{"compound": "TlBa2SbO6", "space_group": "C2/m", "system": "(31-1) surface", "method": "r2SCAN", "surface formation energy [J/m^2]": 1.01}
{"compound": "Sb16Se3", "space_group": "R-3m", "method": "r2SCAN+rVV10", "orbital-resolved DOS at EF for Sb 5s (eV⁻¹ per Sb atom)": 0.016, "orbital-resolved DOS at EF for Sb 5p (eV⁻¹ per Sb atom)": 0.090, "orbital-resolved DOS at EF for Se 4p (eV⁻¹ per Se atom)": 0.050}
{"compound": "CuAg2InTiSe4", "space_group": "P-42m", "method": "rMS-RPBEl", "effective mass of electrons [m_e]": 0.77}
{"compound": "AgBiPdF6", "space_group": "P42nm", "method": "r2SCAN", "average Ag Bader charge [e]": 0.82, "average Bi Bader charge [e]": 2.26, "average Pd Bader charge [e]": 1.33, "average F Bader charge [e]": -0.73}
{"compound": "PdAuBi4", "space_group": "I4/mcm", "method": "r2SCAN+rVV10", "ε2 at 0.5 eV excluding the intraband (Drude) term": 117, "ε2 at 0.75 eV excluding the intraband (Drude) term": 87, "ε2 at 1 eV excluding the intraband (Drude) term": 51, "ε2 at 1.25 eV excluding the intraband (Drude) term": 45, "ε2 at 1.5 eV excluding the intraband (Drude) term": 34, "ε2 at 2 eV excluding the intraband (Drude) term": 30}
{"compound": "Ca2MnPd9", "space_group": "P4/mmm", "method": "r2SCAN", "mean Bader atomic volume of calcium [Å^3]": 11.3, "mean Bader atomic volume of manganese [Å^3]": 10.9, "mean Bader atomic volume of palladium [Å^3]": 18.1}
{"compound": "amorphous Si4O5N2", "system": "interstitial Li, mean over sites", "method": "HSE06", "remark": "this method missed its lab check in oxides; a learned potential made the glass; HSE06 spreads holes too much in silica; only 3 of 6 sites gave a value", "vertical (Franck–Condon) 0 → +1 transition level above the VBM [eV]": 1.31, "EC − Et, vertical transition 0 → +1 [eV]": 4.14}
{"compound": "Fe3Ru2Pt4Ni3", "space_group": "P2/m", "method": "HSE06", "remark": "not the ground state", "net spin moment [μB/atom]": 1.53}
{"compound": "ordered BaTe0.5Se2.5", "space_group": "Cm", "method": "r2SCAN+rVV10 shifted to the HSE06 gap", "refractive index n at 23° from [100] (λ = 589 nm)": 2.85, "refractive index for 589 nm light polarised parallel to the b-axis": 3.50, "index of refraction at 589 nm for light polarized 64° from the c-axis": 2.53}
{"compound": "Ag3Bi3InSe8", "space_group": "R-3m", "method": "r2SCAN+rVV10", "ρλ along the worst axis [×10⁻¹⁶ Ω m²]": 38.7}
{"compound": "MgPd2F8", "space_group": "C2/m", "method": "r2SCAN", "average Mg Bader charge [e]": 1.81, "average Pd Bader charge [e]": 1.64, "average F Bader charge [e]": -0.63}
{"compound": "YAlSi2", "space_group": "P-3m1", "system": "(10-12) surface, ending in Al over YSi2", "method": "r2SCAN", "surface formation energy [J/m^2]": 0.78}
{"compound": "GeAs2Se5", "space_group": "P1", "system": "no spin", "method": "r2SCAN+rVV10", "average volume per atom [Å³ per atom]": 30.4}
{"compound": "ScNi", "space_group": "Cmcm", "method": "r2SCAN", "R at λ = 450 nm [%]": 49, "R at λ = 550 nm [%]": 55, "R at λ = 633 nm [%]": 54, "R at λ = 650 nm [%]": 55}
{"compound": "YAgSn2Se4", "space_group": "P2/m", "system": "hole carriers", "method": "r2SCAN with spin–orbit coupling", "remark": "The undoped crystal's own electrons and holes change the coefficient by 10 μV/K or more up to 10¹⁸ per cm³ at 600 K and up to 10¹⁹ at 900 K, and the second set's often at heavier doping and lower temperature too. Those values hang on the gap, and on giving electrons and holes the same relaxation time. r2SCAN usually makes a gap too narrow. HSE06 gives these bands a gap of 0.90 eV", "thermopower S with 1e+18 carriers/cm³ at 300 K [uV/K]": 530, "thermopower S with 1e+19 carriers/cm³ at 300 K [uV/K]": 336, "thermopower S with 1e+20 carriers/cm³ at 300 K [uV/K]": 162, "thermopower S with 1e+21 carriers/cm³ at 300 K [uV/K]": 44}
{"compound": "Sr7LaHf2V6O24", "space_group": "R-3m", "system": "double counting: following, bands: r2scan, kelvin: 600", "method": "r2SCAN+DMFT at 600 K", "proportion of states on the magnetic ions at the poorer edge of the DMFT band gap, defined as 0 if the gap is absent or set by a broad band [%]": 0.00}
{"compound": "CrAsO4", "space_group": "I4_1md", "method": "HSE06", "largest sphere-integrated Cr moment magnitude [Bohr magnetons]": 2.39}
{"compound": "V3MoO6", "space_group": "R3", "method": "PBEsol", "remark": "without LO-TO splitting", "maximum zone-center phonon frequency (no LO-TO splitting) [1/cm]": 651}
{"compound": "TaMn2B4", "space_group": "Immm", "system": "P on the B site (P_B) (3-fold site), 1 in 20", "method": "HSE06", "remark": "doubtful: it includes the strain energy of another functional's geometry", "ΔE_sub [eV]": 3.13}
{"compound": "HoS(100) (Fm-3m)/CdO(100) (Fm-3m) junction", "method": "r2SCAN+rVV10", "remark": "this method failed a lab check: work of separation", "work of separation per unit area [J/m^2]": 2.69}
{"compound": "Y2CuAuGe2", "space_group": "P3m1", "method": "r2SCAN", "bulk modulus K [GPa]": 96}
{"compound": "MgZr3N", "space_group": "Pm-3m", "method": "MACE-MPA-0 (machine-learned potential)", "bulk modulus K [GPa]": 123}
{"compound": "CsLiRuF6", "space_group": "P312", "method": "r2SCAN", "average volume per atom [Å³ per atom]": 17.7}
{"compound": "monoclinic Cu2SiS3", "space_group": "Cc", "system": "holes", "method": "r2SCAN with spin–orbit coupling", "thermopower S with 1e+18 carriers/cm³ at 300 K [uV/K]": 631, "thermopower S with 1e+19 carriers/cm³ at 300 K [uV/K]": 434, "thermopower S with 1e+20 carriers/cm³ at 300 K [uV/K]": 247, "thermopower S with 1e+21 carriers/cm³ at 300 K [uV/K]": 97}